Calculated properties

With DFT-r2SCAN, we obtain for trigonal Ba4Ir2O9 (barium iridium oxide) (No. 164) a Cv (T = 50 K) of 88 J/(mol K), a Cv (T = 100 K) of 176 J/(mol K), a Cv (T = 200 K) of 268 J/(mol K), a Cv (T = 298 K) of 314 J/(mol K), a Cv (T = 600 K) of 356 J/(mol K) and a Cv (T = 1000 K) of 368 J/(mol K).

With DFT-r2SCAN, we obtain for tetragonal Cu2MgO4 (copper magnesium oxide) (No. 88) a Cv (T = 50 K) of 12.6 J/(mol K), a Cv (T = 100 K) of 46.2 J/(mol K), a Cv (T = 200 K) of 98.7 J/(mol K), a Cv (T = 298 K) of 128.8 J/(mol K), a Cv (T = 600 K) of 160.3 J/(mol K) and a Cv (T = 1000 K) of 169.4 J/(mol K).

With DFT-r2SCAN, we obtain for kukharenkoite-(La) (Ba2La(CO3)3F) a Cv (T = 50 K) of 67 J/(mol K), a Cv (T = 100 K) of 155 J/(mol K), a Cv (T = 200 K) of 229 J/(mol K), a Cv (T = 298 K) of 267 J/(mol K), a Cv (T = 600 K) of 338 J/(mol K) and a Cv (T = 1000 K) of 371 J/(mol K).

With r2SCAN+rVV10, we obtain for monoclinic C12H2AgCl2N4 (No. 13) a Cv (T = 50 K) of 71 J/(mol K), a Cv (T = 100 K) of 136 J/(mol K), a Cv (T = 200 K) of 225 J/(mol K), a Cv (T = 298 K) of 286 J/(mol K), a Cv (T = 600 K) of 393 J/(mol K) and a Cv (T = 1000 K) of 454 J/(mol K).

Calculations on monoclinic Ag2ZnIn2S5 (silver zinc indium sulfide) (No. 8) with DFT-r2SCAN yield a Cv (T = 50 K) of 87 J/(mol K), a Cv (T = 100 K) of 150 J/(mol K), a Cv (T = 200 K) of 211 J/(mol K), a Cv (T = 298 K) of 230 J/(mol K), a Cv (T = 600 K) of 244 J/(mol K) and a Cv (T = 1000 K) of 248 J/(mol K).

Calculations on tetragonal MnFeS2 (manganese iron sulfide) (No. 115) with r2SCAN+rVV10 yield a Cv (T = 50 K) of 21.2 J/(mol K), a Cv (T = 100 K) of 50.4 J/(mol K), a Cv (T = 200 K) of 80.4 J/(mol K), a Cv (T = 298 K) of 90.0 J/(mol K), a Cv (T = 600 K) of 97.2 J/(mol K) and a Cv (T = 1000 K) of 98.8 J/(mol K).

Calculations on triclinic CuRu2(P2O7)2 (No. 2) with DFT-r2SCAN yield a Cv (T = 50 K) of 50 J/(mol K), a Cv (T = 100 K) of 132 J/(mol K), a Cv (T = 200 K) of 256 J/(mol K), a Cv (T = 298 K) of 336 J/(mol K), a Cv (T = 600 K) of 452 J/(mol K) and a Cv (T = 1000 K) of 494 J/(mol K).

With r2SCAN+rVV10, we obtain for trigonal K2SnAs2S6 (No. 147) a Cv (T = 50 K) of 87 J/(mol K), a Cv (T = 100 K) of 163 J/(mol K), a Cv (T = 200 K) of 230 J/(mol K), a Cv (T = 298 K) of 252 J/(mol K), a Cv (T = 600 K) of 268 J/(mol K) and a Cv (T = 1000 K) of 272 J/(mol K).

When WSi2 (I4/mmm) is measured, the heat capacity is 64.27 J/(mol K) (298.15 K). With DFT-r2SCAN, we obtain for tetragonal WSi2 (I4/mmm) a Cv (T = 50 K) of 6.3 J/(mol K), a Cv (T = 100 K) of 26.1 J/(mol K), a Cv (T = 200 K) of 53.4 J/(mol K), a Cv (T = 298 K) of 63.6 J/(mol K), a Cv (T = 600 K) of 71.7 J/(mol K) and a Cv (T = 1000 K) of 73.8 J/(mol K).

With DFT-r2SCAN, we obtain for hexagonal BaPdO3 (barium palladium oxide) (No. 185) a Cv (T = 50 K) of 23.0 J/(mol K), a Cv (T = 100 K) of 45.5 J/(mol K), a Cv (T = 200 K) of 80.0 J/(mol K), a Cv (T = 298 K) of 98.5 J/(mol K), a Cv (T = 600 K) of 117.0 J/(mol K) and a Cv (T = 1000 K) of 122.0 J/(mol K).

With DFT-r2SCAN, we obtain for triclinic Sc4Ti3O12 (scandium titanium oxide) (No. 1) a Cv (T = 50 K) of 30 J/(mol K), a Cv (T = 100 K) of 114 J/(mol K), a Cv (T = 200 K) of 268 J/(mol K), a Cv (T = 298 K) of 352 J/(mol K), a Cv (T = 600 K) of 437 J/(mol K) and a Cv (T = 1000 K) of 460 J/(mol K).

Calculations on PbFCl-type calcium hydride chloride (CaHCl) (No. 129) with DFT-r2SCAN yield a Cv (T = 50 K) of 12.0 J/(mol K), a Cv (T = 100 K) of 31.5 J/(mol K), a Cv (T = 200 K) of 45.3 J/(mol K), a Cv (T = 298 K) of 52.8 J/(mol K), a Cv (T = 600 K) of 65.7 J/(mol K) and a Cv (T = 1000 K) of 71.1 J/(mol K).

With DFT-r2SCAN, we obtain for orthorhombic HfCoP (hafnium cobalt phosphide) (No. 62) a Cv (T = 50 K) of 12.3 J/(mol K), a Cv (T = 100 K) of 35.4 J/(mol K), a Cv (T = 200 K) of 58.2 J/(mol K), a Cv (T = 298 K) of 66.3 J/(mol K), a Cv (T = 600 K) of 72.6 J/(mol K) and a Cv (T = 1000 K) of 74.1 J/(mol K).

With r2SCAN+rVV10, we obtain for trigonal palladium(II) fluorosulfate (PdS2O6F2) (No. 147) a Cv (T = 50 K) of 47 J/(mol K), a Cv (T = 100 K) of 92 J/(mol K), a Cv (T = 200 K) of 146 J/(mol K), a Cv (T = 298 K) of 182 J/(mol K), a Cv (T = 600 K) of 235 J/(mol K) and a Cv (T = 1000 K) of 257 J/(mol K).

With r2SCAN+rVV10, we obtain for orthorhombic Rb2Mn3Se4 (rubidium manganese selenide) (No. 72) a Cv (T = 50 K) of 98.1 J/(mol K), a Cv (T = 100 K) of 164.7 J/(mol K), a Cv (T = 200 K) of 205.2 J/(mol K), a Cv (T = 298 K) of 215.1 J/(mol K), a Cv (T = 600 K) of 222.3 J/(mol K) and a Cv (T = 1000 K) of 223.2 J/(mol K).

Calculations on cubic TiFeRhAl intermetallic (No. 216) with DFT-r2SCAN yield a Cv (T = 50 K) of 8.4 J/(mol K), a Cv (T = 100 K) of 38.8 J/(mol K), a Cv (T = 200 K) of 75.2 J/(mol K), a Cv (T = 298 K) of 87.6 J/(mol K), a Cv (T = 600 K) of 96.4 J/(mol K) and a Cv (T = 1000 K) of 98.4 J/(mol K).